When Y2TiCoSi2 (#115) is calculated with PBEsol+DMFT, the γ_el is 29.820 mJ/(mol K²).

We ran PBEsol+DMFT on Sc3HfCo4 (#47) and found that its γ_el is 23.608 mJ/(mol K²).

When Cu6TaNbSe8 (#216) is calculated with r²SCAN, the constant-volume heat capacity (Cv, 50 K) is 133 J/(mol K), the constant-volume heat capacity (Cv, 100 K) is 266 J/(mol K), the constant-volume heat capacity (Cv, 200 K) is 354 J/(mol K), the constant-volume heat capacity (Cv, 298 K) is 378 J/(mol K), the constant-volume heat capacity (Cv, 600 K) is 394 J/(mol K) and the constant-volume heat capacity (Cv, 1000 K) is 397 J/(mol K).

When Pd7Cu (#225) is calculated with r²SCAN, the E_hull is 0.0 meV/atom, the E_coh is 4.10 eV/atom, the Fermi-level density of states is 1.20 per eV per atom, the Sommerfeld parameter γ from the bare DOS at E_F is 22.72 mJ/(mol K²) and the mass density is 11.53 g/cm^3.

When ZnIn2Te2Se2 (#1) is calculated with r²SCAN+rVV10, the lattice vibrational entropy at 50 K is 52.5 J/(mol K), the lattice vibrational entropy at 100 K is 124.6 J/(mol K), the lattice vibrational entropy at 200 K is 227.5 J/(mol K), the lattice vibrational entropy at 298 K is 293.3 J/(mol K), the lattice vibrational entropy at 600 K is 413.0 J/(mol K) and the lattice vibrational entropy at 1000 K is 501.9 J/(mol K).

When BaZnO (#63) is calculated with PET-MAD, harmonic, at constant volume, on a structure that the potential relaxed and DFT didn't, the harmonic vibrational heat capacity at T = 298 K using a machine-learning force field (MLFF) is 70.8 J/(mol K).

When Hf2MnZn (P4/mmm) is calculated with r²SCAN, the E_hull is 96 meV/atom, the E_coh is 4.47 eV/atom, the Fermi-level density of states is 0.73 per eV per atom, the Sommerfeld parameter γ from the bare DOS at E_F is 6.88 mJ/(mol K²), the mass density is 11.11 g/cm^3 and the SOC-corrected formation energy is -0.117 eV/atom.

We ran r²SCAN+rVV10 on MgInBi (#62) and found that its E_hull is 59 meV/atom, its E_coh is 2.46 eV/atom, its Fermi-level density of states is 0.19 per eV per atom, its Sommerfeld parameter γ from the bare DOS at E_F is 1.32 mJ/(mol K²), its mass density is 6.87 g/cm^3 and its SOC-corrected formation energy is -0.098 eV/atom.

When Y8PtIn3 (#186) is calculated with r²SCAN, the E_hull is 0.0 meV/atom, the E_coh is 4.46 eV/atom, the Fermi-level density of states is 0.49 per eV per atom, the Sommerfeld parameter γ from the bare DOS at E_F is 13.9 mJ/(mol K²), the mass density is 6.18 g/cm^3 and the SOC-corrected formation energy is -0.644 eV/atom.

When Ag5Zn4In (P4/mmm) is calculated with r²SCAN, the E_hull is 31 meV/atom, the E_coh is 2.29 eV/atom, the Fermi-level density of states is 0.23 per eV per atom, the Sommerfeld parameter γ from the bare DOS at E_F is 5.4 mJ/(mol K²) and the mass density is 9.26 g/cm^3.

We ran r²SCAN on ZrRuIrGa (#216) and found that its lattice vibrational entropy at 50 K is 8.8 J/(mol K), its lattice vibrational entropy at 100 K is 38.4 J/(mol K), its lattice vibrational entropy at 200 K is 91.6 J/(mol K), its lattice vibrational entropy at 298 K is 128.0 J/(mol K), its lattice vibrational entropy at 600 K is 195.6 J/(mol K) and its lattice vibrational entropy at 1000 K is 246.0 J/(mol K).

We ran PBEsol on lanthanum vanadate (LaVO4) (#50) and found that its lowest optical phonon frequency at Γ (imaginary shown as negative) is 92.63 cm⁻¹, its C_p(300 K) is 115.38 J/(mol K) and its entropy at 298.15 K is 122.52 J/(mol K).

We ran r²SCAN on Nd2RhSi3 (P6/mmm) and found that its constant-volume heat capacity (Cv, 50 K) is 39.6 J/(mol K), its constant-volume heat capacity (Cv, 100 K) is 84.0 J/(mol K), its constant-volume heat capacity (Cv, 200 K) is 122.4 J/(mol K), its constant-volume heat capacity (Cv, 298 K) is 135.6 J/(mol K), its constant-volume heat capacity (Cv, 600 K) is 145.8 J/(mol K) and its constant-volume heat capacity (Cv, 1000 K) is 148.2 J/(mol K).

We ran r²SCAN on TiPd9Al2 (P4/mmm) and found that its E_hull is 19 meV/atom, its E_coh is 4.70 eV/atom, its Fermi-level density of states is 0.60 per eV per atom, its Sommerfeld parameter γ from the bare DOS at E_F is 16.9 mJ/(mol K²) and its mass density is 10.04 g/cm^3.

We ran r²SCAN on UTaN2 (#62) and found that its E_hull is 0.0 meV/atom, its E_coh is 7.24 eV/atom, its Fermi-level density of states is 0.43 per eV per atom, its Sommerfeld parameter γ from the bare DOS at E_F is 4.04 mJ/(mol K²), its mass density is 14.65 g/cm^3 and its SOC-corrected formation energy is -1.509 eV/atom.

When Hf5Sb9 (#85) is calculated with r²SCAN, the E_hull is 0.0 meV/atom, the E_coh is 4.41 eV/atom, the Fermi-level density of states is 0.36 per eV per atom, the Sommerfeld parameter γ from the bare DOS at E_F is 11.8 mJ/(mol K²), the mass density is 9.76 g/cm^3 and the SOC-corrected formation energy is -0.500 eV/atom.

We ran r²SCAN on La6CoRh2Pt (R3) and found that its E_hull is 81 meV/atom, its E_coh is 5.05 eV/atom, its Fermi-level density of states is 0.71 per eV per atom, its Sommerfeld parameter γ from the bare DOS at E_F is 16.7 mJ/(mol K²), its mass density is 7.33 g/cm^3 and its SOC-corrected formation energy is -0.554 eV/atom.

We ran r²SCAN+rVV10 on CaInI4 (#12) and found that its E_hull is 63 meV/atom, its E_coh is 2.93 eV/atom, its Fermi-level density of states is 0.55 per eV per atom, its Sommerfeld parameter γ from the bare DOS at E_F is 7.80 mJ/(mol K²), its mass density is 4.70 g/cm^3 and its SOC-corrected formation energy is -1.141 eV/atom.

We ran r²SCAN on In6MoO12 (#148) and found that its constant-volume heat capacity (Cv, 50 K) is 68 J/(mol K), its constant-volume heat capacity (Cv, 100 K) is 167 J/(mol K), its constant-volume heat capacity (Cv, 200 K) is 302 J/(mol K), its constant-volume heat capacity (Cv, 298 K) is 372 J/(mol K), its constant-volume heat capacity (Cv, 600 K) is 443 J/(mol K) and its constant-volume heat capacity (Cv, 1000 K) is 462 J/(mol K).

When Au2ZnAl6 (#71) is calculated with r²SCAN, the E_hull is 0.0 meV/atom, the E_coh is 3.64 eV/atom, the Fermi-level density of states is 0.25 per eV per atom, the Sommerfeld parameter γ from the bare DOS at E_F is 5.31 mJ/(mol K²), the mass density is 6.45 g/cm^3 and the SOC-corrected formation energy is -0.352 eV/atom.

We ran PBEsol+DMFT on L12 VRh3 (biaxially strained by +0.8% in the (111) plane) and found that its γ_el is 6.584 mJ/(mol K²).

When Tc2O5 (C2/c) is calculated with r²SCAN, the E_hull is 18 meV/atom, the E_coh is 5.35 eV/atom, the Fermi-level density of states is 0.50 per eV per atom, the Sommerfeld parameter γ from the bare DOS at E_F is 8.19 mJ/(mol K²) and the mass density is 5.95 g/cm^3.

We ran r²SCAN on Ca3Ni7In2 (#166) and found that its E_hull is 98 meV/atom, its E_coh is 3.77 eV/atom, its Fermi-level density of states is 0.77 per eV per atom, its Sommerfeld parameter γ from the bare DOS at E_F is 21.7 mJ/(mol K²) and its mass density is 6.45 g/cm^3.

We ran PBEsol+DMFT on Ti2ZnAl3 (#194) (using the Sc2ZnAl3 cell parameters) and found that its γ_el is 13.080 mJ/(mol K²).